Compound, Symmetry, Case, Theory, Remark, Result, expt.
ordered Ta0.5Nb0.5N, "Cmc2_1, no. 36", -, DFT-PBEsol, -, average volume per atom 10.6 A^3/atom, -
SrIn2O4(001)/Sc2O3(100) heterojunction, -, -, r2SCAN+rVV10 with HSE06 band edges, -, valence band offset (SrIn2O4 relative to Sc2O3) 0.02 eV; conduction band offset (SrIn2O4 relative to Sc2O3) -2.18 eV, -
"crystalline NbZr/a-HfO2, interfacial oxygen 7 nm⁻²", -, -, DFT-r2SCAN, a learned potential made the glass; this method failed its lab check, effective metal work function 3.559 eV, -
TiIr, "Cmmm, no. 65", "+1.5% (001) biaxial strain, out-of-plane dimension fixed", DFT-HSE06, -, calculated E_gap 0.00 eV, "unstrained TiIr (phase not stated): band gap = 0 eV (a metal, no gap)"
Ba3Te2O9, "P6_3/mmc, no. 194", hole carriers, r2SCAN with spin–orbit coupling, -, Seebeck coefficient at 900 K and a carrier concentration of 1e+18 cm⁻³ 808 uV/K; Seebeck coefficient at 900 K and a carrier concentration of 1e+19 cm⁻³ 609 uV/K; Seebeck coefficient at 900 K and a carrier concentration of 1e+20 cm⁻³ 411 uV/K; Seebeck coefficient at 900 K and a carrier concentration of 1e+21 cm⁻³ 218 uV/K, -
K2PbI4, "Cmmm, no. 65", -, r2SCAN+rVV10, -, effective mass of holes in the c direction 1.3 m_0; hole effective mass along the b axis 3.7 m_0; effective mass of holes in the a direction 5.7 m_0, -
FePt12Zn3, "P4/mmm, no. 123", -, DFT-r2SCAN, -, net spin moment 0.00 μB per atom, -
ZrVNi, "Imma, no. 74", -, DFT-r2SCAN, -, mean Bader charge on zirconium atoms 1.22 e; mean Bader charge on vanadium atoms 0.09 e; mean Bader charge on nickel atoms -1.31 e, -